Calculated properties

Compound & Method & Remark & Result \\
\hline
TaSi$_2$(10$\bar{1}$0) grown on Mg$_2$GeO$_4$(110) & r2SCAN+rVV10 & this method failed a lab check: work of separation & W$_{sep}$ 2.42 J m-2 \\
Cr$_2$AlC(0001) grown on Ni$_2$Ge(001) & r2SCAN+rVV10 & - & W$_{sep}$ 4.57 J m-2; d$_{min}$ (film–substrate) 2.30 Å; contact potential difference Φ(Cr$_2$AlC) − Φ(Ni$_2$Ge) -0.09 eV \\
SrSnO$_3$(010) grown on Ba$_3$TiS$_5$(001) & r2SCAN+rVV10 & - & W$_{sep}$ 1.28 J m-2; d$_{min}$ (film–substrate) 2.32 Å; interfacial dipole 0.625 eV \\
hexagonal C(0001) grown on Pd$_3$B(010) & r2SCAN+rVV10 & - & W$_{sep}$ 0.643 J m-2; d$_{min}$ (film–substrate) 2.25 Å; contact potential difference Φ(C) − Φ(Pd$_3$B) -0.262 eV \\
Fm-3m NiO(100) on F-43m GaAs(100) & r2SCAN+rVV10 & - & W$_{sep}$ 1.06 J m-2; d$_{min}$ (film–substrate) 1.95 Å; interfacial dipole -0.788 eV \\
P42/mnm TiO2(100) on R-3m LiCoO2(0001) & r2SCAN+rVV10 & - & W$_{sep}$ 0.68 J m-2; d$_{min}$ (film–substrate) 1.92 Å; interfacial dipole 3.00 eV \\
KZnF$_3$(110) grown on cubic ZrO$_2$(110) & r2SCAN+rVV10 & - & W$_{sep}$ 1.34 J m-2; d$_{min}$ (film–substrate) 1.90 Å; interfacial dipole 1.51 eV \\
tetragonal HfO$_2$(100) grown on Cu$_2$SiS$_3$(010) & r2SCAN+rVV10 & - & W$_{sep}$ 1.82 J m-2; d$_{min}$ (film–substrate) 1.62 Å; interfacial dipole -2.38 eV \\
film of Pd(111) on Ta$_3$N$_5$(011) (pseudobrookite structure) & r2SCAN+rVV10 & this method failed its lab check & W$_{sep}$ 1.92 J m-2; interfacial work of adhesion (bounded above by 2γ of the metal) 1.92 J m-2; Young–Dupré contact angle 89 ° \\
MgS(100) grown on Cs$_2$Se$_3$(010) & r2SCAN+rVV10 & - & W$_{sep}$ 0.35 J m-2; d$_{min}$ (film–substrate) 2.85 Å; interfacial dipole 1.93 eV \\
Pd$_3$Sn(111) grown on Ho$_2$O$_2$Se(0001) & r2SCAN+rVV10 & this method failed a lab check: work of separation & W$_{sep}$ 0.973 J m-2 \\
hexagonal GaN(10$\bar{1}$0) grown on AlInN$_2$(010) [wurtzite (10-10)] & r2SCAN+rVV10 & - & W$_{sep}$ 3.75 J m-2; d$_{min}$ (film–substrate) 1.96 Å; interfacial dipole 0.524 eV \\
Bi$_2$GeTe$_4$(0001) grown on hexagonal Si$_3$N$_4$(10$\bar{1}$0) & r2SCAN+rVV10 & - & W$_{sep}$ 0.67 J m-2; d$_{min}$ (film–substrate) 2.15 Å; interfacial dipole -0.85 eV \\
C2/m NbAs2(001) on Cmce KO(111) & r2SCAN+rVV10 & this method failed a lab check: work of separation & W$_{sep}$ 0.56 J m-2 \\
CaO(100) grown on MoSe$_2$(0001) & r2SCAN+rVV10 & - & W$_{sep}$ 0.406 J m-2; d$_{min}$ (film–substrate) 3.19 Å; interfacial dipole -0.553 eV \\
TaRuSb(110) grown on As$_2$Se$_3$(010) & r2SCAN+rVV10 & - & W$_{sep}$ 1.44 J m-2; d$_{min}$ (film–substrate) 2.47 Å; interfacial dipole -0.20 eV \\